Calculated properties

PtGaO4 (I41md) | r2SCAN | nearest-neighbour Ga–O distance: 1.94 Å | nearest-neighbour Pt–O distance: 1.95 Å
CsMn2P6O18 (P-1) | r2SCAN+U | nearest-neighbour P–O distance: 1.48 Å | nearest-neighbour Mn–O distance: 1.92 Å | nearest-neighbour Cs–O distance: 3.30 Å
alpha-NaMnO2 (C2/m) | r2SCAN+U | nearest-neighbour Mn–O distance: 1.93 Å | nearest-neighbour Na–O distance: 2.34 Å
AgBi2S4 (Fd-3m) | r2SCAN+rVV10 | nearest-neighbour Ag–S distance: 2.48 Å | nearest-neighbour Bi–S distance: 2.79 Å
Ba2Au3AlSn4 (P-4m2) | r2SCAN | nearest-neighbour Au–Sn distance: 2.75 Å | nearest-neighbour Al–Sn distance: 2.82 Å | nearest-neighbour Ba–Sn distance: 3.62 Å
PbSn3Br8 (R-3m) | r2SCAN+rVV10 | nearest-neighbour Sn–Br distance: 2.99 Å | nearest-neighbour Pb–Br distance: 3.04 Å
Th2Zn17-type Gd2Co17 | r2SCAN | shortest Co–Co distance: 2.28 Å | nearest-neighbour Gd–Co distance: 2.96 Å
K2MoAs2O9 (P21/c) | r2SCAN | nearest-neighbour As–O distance: 1.63 Å | nearest-neighbour Mo–O distance: 1.71 Å | nearest-neighbour K–O distance: 2.61 Å
zeta-V2O5 (C2/m) | r2SCAN | nearest-neighbour V–O distance: 1.55 Å
LiBaF4 (P-1) | r2SCAN | nearest-neighbour Li–F distance: 1.80 Å | nearest-neighbour Ba–F distance: 2.64 Å
PuBrCl3 (Cmcm) | r2SCAN+rVV10 | nearest-neighbour Pu–Cl distance: 2.49 Å | nearest-neighbour Pu–Br distance: 2.66 Å
Ba2AuZn5 (Cmcm) | r2SCAN | shortest Zn–Zn distance: 2.53 Å | nearest-neighbour Au–Zn distance: 2.69 Å | nearest-neighbour Ba–Au distance: 3.33 Å | nearest-neighbour Ba–Zn distance: 3.33 Å
Ag7TaS6 (Pc) | r2SCAN | nearest-neighbour Ta–S distance: 2.29 Å | nearest-neighbour Ag–S distance: 2.44 Å
SrMgAsBr (R-3m) | r2SCAN+rVV10 | nearest-neighbour Mg–As distance: 2.68 Å | nearest-neighbour Sr–Br distance: 3.02 Å
PbSnI4 (C2/m) | r2SCAN+rVV10 | nearest-neighbour Sn–I distance: 3.19 Å | nearest-neighbour Pb–I distance: 3.23 Å
Fr3Sb (Fm-3m) | r2SCAN+rVV10 | shortest Fr–Fr distance: 4.03 Å | nearest-neighbour Fr–Sb distance: 4.03 Å
C10H22Br2N4O2 (P-1) | r2SCAN+rVV10 | nearest-neighbour H–N distance: 1.02 Å | nearest-neighbour C–H distance: 1.09 Å | nearest-neighbour C–O distance: 1.24 Å | nearest-neighbour H–Br distance: 2.19 Å
FeV2Se4 (Cm) | r2SCAN | nearest-neighbour Fe–Se distance: 2.44 Å | nearest-neighbour V–Se distance: 2.48 Å
CsBrF2 (Pnma) | r2SCAN | nearest-neighbour Br–F distance: 1.96 Å | nearest-neighbour Cs–F distance: 3.00 Å
Ag2HgSnSe3S (Cm) | r2SCAN+rVV10 | nearest-neighbour Sn–S distance: 2.42 Å | nearest-neighbour Ag–S distance: 2.48 Å | nearest-neighbour Sn–Se distance: 2.55 Å | nearest-neighbour Hg–Se distance: 2.64 Å
Ba2Mg12Ga7 (P-3) | r2SCAN | nearest-neighbour Mg–Ga distance: 2.79 Å | nearest-neighbour Ba–Ga distance: 3.52 Å
MgZn3S4 (P-43m) | r2SCAN | nearest-neighbour Zn–S distance: 2.34 Å | nearest-neighbour Mg–S distance: 2.42 Å
CoSb3(PO4)6 (P1) | r2SCAN+U | nearest-neighbour P–O distance: 1.48 Å | nearest-neighbour Co–O distance: 1.91 Å | nearest-neighbour Sb–O distance: 1.95 Å
WMoPt4 (P4/mmm) | r2SCAN | nearest-neighbour Mo–Pt distance: 2.73 Å | nearest-neighbour W–Pt distance: 2.73 Å